Computed values

With r²SCAN, we obtain for BiC$_{8}$Hf$_{4}$Sc$_{6}$ [P2$_{1}$/m, monoclinic] a cell volume (Z = 2) of 582.5 Å³.